Simulation summary

Co3Ga (Pmmn) was studied in r2SCAN, where its total spin moment equals 4.89 μB/formula unit.
NiSeO3·H2O (Ama2) was studied in r2SCAN+U, where its net moment per formula unit equals 0.00 μB.